Simulation summary

ZnBe3Se4 (P-43m), Fe on Zn's site | HSE06 | trap level E$_{t}$ − E$_{v}$ (+/0): 0.36 eV | trap depth E$_{c}$ − E$_{t}$ (+/0): 3.20 eV | trap level E$_{t}$ − E$_{v}$ (0/-): 2.82 eV | trap depth E$_{c}$ − E$_{t}$ (0/-): 0.73 eV
CaMn3Br8 (R-3m) | r²SCAN+U+rVV10 | E$_{hull}$: 12 meV/atom | D$_{calc}$: 4.14 g cm⁻³
Mg$_{4}$InSn$_{3}$ (No. 47) | r²SCAN | ε$_{2}$^inter(0.5 eV): 61 | ε$_{2}$^inter(0.75 eV): 41 | ε$_{2}$^inter(1 eV): 19 | ε$_{2}$^inter(1.25 eV): 9.2 | ε$_{2}$^inter(1.5 eV): 6.7 | ε$_{2}$^inter(2 eV): 20
rhombohedral CsPbF$_{3}$ | r²SCAN | principal EFG component V$_{zz}$ at the Cs site: 1.19 ×10²¹ V/m² | EFG asymmetry parameter η at the Cs site: 0.00 | modulus of the cesium nuclear quadrupole coupling e²Qq/h: 0.099 MHz | highest pure quadrupole resonance frequency of cesium: 0.021 MHz | principal EFG component V$_{zz}$ at the Pb site: -9.85 ×10²¹ V/m² | EFG asymmetry parameter η at the Pb site: 0.00
AlRhF$_{6}$ (No. 148) | r²SCAN | mean atomic volume: 11.1 Å^3/atom
Rb$_{3}$U$_{3}$NpS$_{8}$ (No. 166) | r²SCAN+rVV10 | mean Rb Bader volume: 28.5 Å³ | mean U Bader volume: 21.1 Å³ | mean Np Bader volume: 20.9 Å³ | mean S Bader volume: 33.0 Å³
Ba2Ni(BO3)2 (C2/m) | r²SCAN+U | K$_{0}$: 98 GPa
SrRu$_{2}$SiP (No. 107), neutral strontium monovacancy (V$_{\mathrm{Sr}}$), 25-atom supercell, referenced to the pure elements | r²SCAN | formation energy: 3.88 eV
fcc Rb | r²SCAN | bare Drude plasma energy: 3.82 eV | energy of the lowest-lying plasmon: 3.40 eV | interband absorption onset energy: 17.38 eV | width of the transparency window above the plasmon: 13.98 eV | plasmonic FOM (−Re ε/Im ε) at 633 nm: 5.9 | total solar absorptance of an opaque surface: 17 % [experimental value: Rb (Im-3m): plasma energy = 3.65 eV (from optical plasma edge, core polarisation neglected)]
CoAg$_{6}$Al (No. 123), (001) plane strained biaxially by +2.25% | PBEsol+DMFT | largest screened d-shell local moment in the paramagnetic phase: 1.773 μ_B | largest instantaneous d-electron local moment: 1.907 μ_B
FeB-type HfSi (No. 62), at a temperature of 300 K | r²SCAN | median mean free path Λ of thermal energy carriers: 160 nm | median group velocity v$_{g}$ of the heat carriers: 2.5 km s⁻¹ | thermal-conductivity-weighted median phonon lifetime: 69 ps
BaPd$_{2}$Si$_{2}$ (No. 129) | MACE-MPA-0 (machine-learned potential) (remark: without LO-TO splitting) | ω$_{max}$(Γ): 260 cm⁻¹